Calculated properties

CsCl-type TmCd [#221] by r²SCANh => bulk modulus 67 GPa
tetragonal Mg4As2O [#139] by r²SCAN => bulk modulus 83 GPa
tetragonal ZrCuIn2 [#123] by r²SCAN => bulk modulus 102 GPa
Mg2AlVO6 [R3] by GGA-PBEsol => bulk modulus 172 GPa